Simulation summary

Calculations on Am7O12 (R-3) with r2SCAN yield an Am 6d electron count per atom (filled states) of 1.2, a band center ε_6d − EF of occupied Am states of -4.43 eV, an Am 5f electron count per atom (filled states) of 6.1, a band center ε_5f − EF of occupied Am states of -1.18 eV, an O 2p electron count per atom (filled states) of 4.7 and a band center ε_2p − EF of occupied O states of -3.88 eV.

Calculations on Ra2ZnAs2 (Ibam) with HSE06 yield a calculated band gap of 1.24 eV.

Calculations on substitutional Mg on the Al site in aluminum orthovanadate (P-1) (site multiplicity 2, Wyckoff letter i, coordinates 0.46, 0.38, 0.71) with r2SCAN with HSE06 band edges (remark: further charges may be stable) yield a ZPL position for electron capture by a center of charge 0 of 3.55 eV, a relaxation energy for electron capture in charge state 0 of 0.83 eV, a mean phonon energy of the q → q − 1 electron-capture transition with q = 0 of 79 meV, a lower limit on the Huang–Rhys factor for electron capture by a center of charge 0 of 10.5, a classical barrier for nonradiative electron capture in the 0 charge state of 2.24 eV and a vertical emission energy for radiative electron capture by the 0 state of 2.73 eV.

With r2SCAN, we obtain for MoCr3B4 (Pm) a density of states N(E) averaged over approximately EF ± 0.2 eV of 0.673 states/eV per atom.

With r2SCAN, we obtain for Mg3MoO6 (R-3) a mean on-site force constant Φii of Mg of 150 N/m, a mean on-site force constant Φii of Mo of 581 N/m and a mean on-site force constant Φii of O of 222 N/m.

Calculations on Al3BPAsSb2 (Amm2) with r2SCAN yield a crystallographic density Dx of 4.005 g cm⁻³, a mean NN distance of 2.361 Å, an a-axis lattice constant of 3.979 Å, a lattice constant b of 8.054 Å, a c-axis lattice parameter of 11.41 Å and an avg. NN distance at the B site (4 neighbors) of 2.312 Å.

Calculations on sodium phosphide (Pm-3m) with revTPSS yield a directional harmonic mean hole mass ⟨1/mh*⟩⁻¹ of 1.472 m_0.

With r2SCAN, we obtain for Zr3CdB4 (P-6m2) a rigidity modulus of 65 GPa and a Young's modulus E of 172 GPa.

Calculations on La2Hf2O5Te2 (I4/mmm) with r2SCAN+rVV10 yield a basal-plane hole effective mass of 0.38 m_0.

Calculations on CaCoSn2 (Cmcm) with r2SCAN yield an elastic constant C11 of 134 GPa, an elastic constant C12 of 28.1 GPa, an elastic constant C13 of 63.6 GPa, an elastic constant C22 of 89.1 GPa, an elastic constant C23 of 22.1 GPa and an elastic constant C33 of 104 GPa.

Calculations on CaTiO3 (001) covered by NaMgF3 (001), coincidence cell 2 with r2SCAN+rVV10 with HSE06 band edges yield a band offset VBM(NaMgF3) − VBM(CaTiO3) of -2.99 eV and a band offset CBM(NaMgF3) − CBM(CaTiO3) of 2.69 eV.

Calculations on Y2Co3RuSi4 (P-4m2) with r2SCAN yield a density of states N(E) averaged over approximately EF ± 0.4 eV of 0.487 states/eV per atom and a spin polarization P close to the Fermi level of 16.43 %.